DFT results

formula  space group  functional  result
TiAl  P-6m2  DFT-PBE  conventional cell volume 33.41 Å³; number of formula units Z 1
SrCuSi  P6<sub>3</sub>/mmc  DFT-r2SCAN  conventional cell volume 135.8 Å³; number of formula units Z 2
MnRhAgSn  F-43m  LAK  conventional cell volume 282.0 Å³; number of atoms in the cell 16
SnTe<sub>2</sub>  P6<sub>3</sub>mc  PBE+D3(BJ)  conventional cell volume (Z = 2) 182.7 Å³; volume per atom 30.44 Å³
trigonal Te  P3121  PBE+D4  conventional cell volume 98.06 Å³; number of atoms in the cell 3; volume per atom 32.69 Å³
Al3NP2  P-4m2  r2SCANh  conventional cell volume (Z = 2) 196.5 Å³; volume per atom 16.38 Å³
marcasite-type NiSe<sub>2</sub>  -  r2SCAN+rVV10  conventional cell volume 110.1 Å³; number of atoms in the cell 6; volume per atom 18.35 Å³
Al<sub>4</sub>TeSeO<sub>2</sub>  Fmm2  DFT-PBE  conventional cell volume 770.1 Å³; number of formula units Z 4; volume per atom 24.06 Å³